Computed values

r2SCAN+rVV10 run on NiTa2O6 in P42/mnm finished: conventional cell volume (18 atoms) = 201.4 Å³
r2SCAN+rVV10 run on Cs2Mg3Te4 in Ibam finished: volume of the unit cell (Z = 4) = 1345 Å³
GGA-PBE run on MnTi2VO8 in Cm finished: volume of the conventional unit cell (Z = 2) = 254.9 Å³
r2SCAN meta-GGA run on Ga2ScN3 in Cmc21 finished: unit-cell volume (24 atoms) = 294.5 Å³
GGA-PBEsol run on AlIn7As6Sb2 in Pm finished: unit cell volume = 464.9 Å³, number of formula units Z = 1, volume per atom = 29.06 Å³
EAM (force field) run on MoTa8 in I4/mmm finished: volume of the conventional unit cell (Z = 2) = 318.6 Å³, volume per atom = 17.70 Å³
r2SCAN meta-GGA run on Rh4Sm5 in Pnma finished: conventional cell volume (Z = 4) = 826.9 Å³
r2SCAN meta-GGA run on PbCa2O4 in Pbam finished: conventional cell volume = 193.2 Å³, number of atoms in the cell = 14
r2SCAN meta-GGA run on VTa4Si3 in I4/mcm finished: unit cell volume = 484.2 Å³, number of atoms in the cell = 32
GGA-PBEsol run on PdNi3Si2 in P4mm finished: unit cell volume = 71.04 Å³, number of formula units Z = 1
GGA-PBEsol run on RbMgAgTe2 in I-4m2 finished: unit-cell volume = 307.5 Å³, number of atoms in the cell = 10
r2SCAN+D3(BJ) run on rock-salt CsBr in Fm-3m finished: volume of the conventional unit cell = 382.6 Å³, number of atoms in the cell = 8, volume per atom = 47.82 Å³
r2SCAN meta-GGA run on Ti2ScNaO6 in R3 finished: unit cell volume (hexagonal axes) = 333.3 Å³, number of formula units Z = 3, volume per atom = 11.11 Å³
r2SCAN meta-GGA run on Mn2PtCu8 in C2/m (remark: not the ground state) finished: volume of the conventional unit cell (22 atoms) = 275.5 Å³, volume per atom = 12.52 Å³
PET-OMAD-S+D3(BJ) (machine-learned potential) run on InGaS2 in P-3m1 finished: unit cell volume (8 atoms) = 179.3 Å³
EAM (force field) run on Ni2Al5 in R-3m finished: unit cell volume (hexagonal axes, Z = 3) = 290.6 Å³
r2SCAN+U run on Cs2KFeF6 in Fm-3m finished: volume of the conventional unit cell = 739.6 Å³, number of atoms in the cell = 40
r2SCAN+SOC run on Y2PtAu in Amm2 finished: volume of the conventional unit cell (8 atoms) = 182.6 Å³
GGA-PBE run on InGa3O6 in Cm finished: cell volume V = 237.3 Å³, number of formula units Z = 2
MACE-MPA-0 (machine-learned potential) run on ZrO2 in Pca21 finished: unit-cell volume (Z = 4) = 141.8 Å³
GGA-PBE run on LaYSc2O6 in Pm finished: volume of the unit cell = 138.7 Å³, number of atoms in the cell = 10, volume per atom = 13.87 Å³
GGA-PBEsol run on WAg4O5 in I4/m finished: unit-cell volume (20 atoms) = 266.5 Å³
r2SCAN meta-GGA run on GdCa4O4N in I4/m finished: cell volume (20 atoms) = 284.8 Å³
r2SCAN meta-GGA run on NbSc3O in Pm-3m finished: unit cell volume = 86.85 Å³, number of atoms in the cell = 5